First-principles data

Task: estimate the DFT-HSE06 result for NiSn [P63/mmc].
Answer: conventional cell volume 67.55 Å³, number of atoms in the cell 4 and volume per atom 16.89 Å³

Task: estimate the DFT-r2SCAN result for GeSi7 [Pmm2].
Answer: unit-cell volume 163.2 Å³ and number of formula units Z 1